Task: estimate the r2SCAN result for Ni4La3B4C3 in No. 139.
Answer: total magnetic moment per formula unit 0.00 μB